Computed values

BN [F-43m], C on B's site next to C on N's site
functional: hybrid DFT (HSE06)
remark: shallow levels aren't counted
max. stable charge state: 1 e
minimum stable defect charge q: 0 e